DFT results

Task: estimate the a model fitted to full electron-phonon transport (PBEsol, on bands fitted to HSE06's) result for rubidium niobate [P4mm].
Answer: optimal orientation-averaged p-type S²σ from a model fitted to full e-ph matrix elements 2.5 μW/(cm K²)